First-principles data

ordered In$_{0.25}$Ga$_{0.25}$Al$_{0.5}$N (Cm, no. 8)
functional: PET-OMAD-S+D3(BJ) (machine-learned potential)
unit cell volume (16 atoms): 186.6 Å³

Cu$_{2}$Ho$_{2}$O$_{2}$SSe (P4mm, no. 99)
functional: r2SCAN
unit cell volume (8 atoms): 124.0 Å³